DFT results

Within HSE06, C3 Mo1 Ta1 Ti1 (P3m1, No. 156) (at 8 GPa) is found to have a volume of 10.1 Å³ per atom.

Be1 Cd2 O3 (Cmc21, No. 36) (at 600 K) was studied in r2SCAN, where its 50% quantile of the κL-weighted phonon frequency distribution equals 48 cm-1 and its 90% quantile of the κL-weighted phonon frequency distribution equals 284 cm-1.

Within r2SCAN, Rh2 S6 Sn1 Tl2 (P-31m, No. 162) is found to have a Sn 5s-band center vs. VBM (occupied states) of -7.59 eV, a per-atom electron population of the occupied Sn(5p) states of 1.9, a per-atom electron population of the occupied S(3p) states of 4.5 and a S 3p-band center vs. VBM (occupied states) of -2.97 eV.

Ba3 In8 Sn3 (Immm, No. 71) was studied in r2SCAN, where its hyperbolic bandwidth equals 0.00 eV and its ⟨ε2^inter⟩ (800–2500 nm) equals 53.

Mobile electrons in Ca4 O6 Pt1 (R-3c, No. 167) was studied in HSE06 with spin–orbit coupling, where its Seebeck coefficient (1e+18 cm⁻³ doping, 300 K) equals -710 μV/K, its Seebeck coefficient (1e+19 cm⁻³ doping, 300 K) equals -512 μV/K, its Seebeck coefficient (1e+20 cm⁻³ doping, 300 K) equals -319 μV/K and its Seebeck coefficient (1e+21 cm⁻³ doping, 300 K) equals -147 μV/K.

Within r2SCAN with HSE06 band edges, interstitial H in CuNbO3 (C2/m) is found to have a (0/+) charge transition level above the VBM of 1.74 eV and a donor ionization energy (0/+) of 0.47 eV.

a film of Pt(001) on WO3(001) was studied in r2SCAN+rVV10, where its interfacial separation equals 1.43 Å.

a (001)-oriented Cu1 Ga4 Ir3 Sr2 surface (P-4m2, No. 115) (outermost layer Ga, subsurface IrCu) was studied in r2SCAN, where its workfunction equals 4.50 eV.

Within r2SCAN, Ge1 Ta1 V1 (Pnma, No. 62) is found to have a density of electronic states at εF of 0.38 per eV per atom.

BePtF6 (R-3) was studied in r2SCAN shifted to the HSE06 gap, where its photon energy hν at the 1 per micron onset of direct absorption equals 4.62 eV, its calculated E_onset − Eg equals 0.15 eV, its photon energy hν at the 10 per micron onset of direct absorption equals 4.84 eV, its optical absorption coefficient for vertical transitions at a wavelength of 589 nm equals 0.00 per μm and its ideal solar cell efficiency η (thickness L = 0.5 μm, direct absorption) equals 0.0 %.

Within r2SCAN, Ir1 Ru1 Si2 Y1 (I-4m2, No. 119) is found to have a density of electronic states at εF of 0.30 per eV per atom.

pretulite (ScPO4) was studied in HSE06+D3, where its highest phonon frequency as q → 0 including the nonanalytic term equals 1240 cm-1.